When LaAuS (P63/mmc) is calculated with r2SCAN+rVV10, the total magnetic moment per atom is 0.00 μB per atom.

We ran r2SCAN+rVV10 on Hg<sub>2</sub>Ti<sub>4</sub>N (Fd-3m, no. 227) and found that its average volume per atom is 15.5 Å³/atom.

When amorphous La57Si31Al6Y6 oxynitride with 29% N is calculated with r2SCAN with HSE06's shift (remark: a learned potential made the glass), the calculated E<sub>Tauc</sub> is 3.675 eV and the index of refraction (n) for 633 nm light is 2.079.

When Fe<sub>15</sub>Mn (Pm-3m, no. 221) is calculated with r2SCAN, the mean coefficient of linear thermal expansion at 1000 K is 14.7 ×10⁻⁶ K⁻¹ and the mean coefficient of linear thermal expansion at 1300 K is 15.0 ×10⁻⁶ K⁻¹.

When Pt<sub>5</sub>CdAs (P4/mmm, no. 123) (constrained to the CdPt<sub>5</sub>P lattice) is calculated with r2SCAN, the softest optical mode frequency at q = 0 (negative if unstable) is 73.11 cm⁻¹.

We ran r2SCAN+D4 on BiBaO<sub>2</sub>I (I4mm, no. 107) and found that its electron effective mass is 0.59 m_e.

When IrLaAs (I4<sub>1</sub>md, no. 109) is calculated with PBEsol, the rigidity modulus is 35 GPa and the Young's modulus is 97 GPa.

When C2/m TaSb2(001) on P63mc ZnO(11-20) is calculated with r2SCAN+rVV10 with HSE06 band edges (remark: this method failed a lab check: a barrier's change between two metals on one substrate), the E<sub>c</sub> − E<sub>F</sub> at the interface is -0.03 eV and the E<sub>F</sub> − E<sub>v</sub> at the interface is 2.55 eV.